{"formula": "Bi6Fe2O18Ti3", "sg": "Cm, monoclinic", "xc": "UppASD on a fit to orders in HSE06", "Néel temperature that the spin dynamics takes [K]": 532, "frequency of the highest magnons at 300 K [THz]": 16.8, "width of the highest magnons' line at 300 K [THz]": 1.4}